| formula | symmetry | method | remark | net moment [μB per formula unit] |
|---|---|---|---|---|
| Zn₂Sr₂SiN₄ | C2/c | DFT (r2SCAN) | - | 0.00 |
| MoNbSeTe₃ | P3m1 | optB86b-vdW | doubtful: a missing or small moment may come from starting with too little spin, or none | 0.05 |
| YTiSi | P4/nmm | DFT (r2SCAN) | - | 0.44 |
| BeCN₂ | Pnma | DFT (r2SCAN) | - | 0.00 |
| double perovskite LuLiCs₂Cl₆ | - | r²SCAN+rVV10 | - | 0.00 |
| HgLa₅N₂ | Cmmm | DFT (r2SCAN) | - | 0.00 |
| AlCr₃ | Fm-3m | r²SCAN+rVV10 | doubtful | 3.00 |
| InPt₂Ca₂ | C2/c | r²SCAN+rVV10 | - | 0.00 |
| NiCo₂Ta | I-4m2 | hybrid DFT (HSE06) | - | 2.51 |
| BiHfTi2O8 | P-42m | DFT (r2SCAN) | - | 0.00 |
| ThAl3 | P63/mmc | DFT (r2SCAN) | - | 0.00 |
| RhZnF₆ | P3 | DFT-LDA | another spin order may be lower | 1.00 |